Simulation summary

At the DFT-r2SCAN level, InIr2Sn [P4/mmm, no. 123] shows a cell volume V (Z = 1) of 67.66 Å³ and a volume per atom of 16.92 Å³.
At the DFT-PBE level, AsEuPZn2 [P3m1, no. 156] shows a cell volume V (5 atoms) of 104.6 Å³ and a volume per atom of 20.92 Å³.